Simulation summary

| formula | theory | gap spread [%] | London penetration depth [nm] | coherence length [nm] | Sommerfeld coefficient with phonon enhancement [mJ/(K² mol of formula units)] | states of both spins at Fermi level [per eV per atom] | plasma energy [eV] | measured |
|---|---|---|---|---|---|---|---|---|
| fcc Th | r2SCAN meta-GGA | 33 | 35 | 380 | 4.6 | 1.20 | 7.3 | Sommerfeld coefficient = 4.32 mJ/(mol K²) (α, A1) |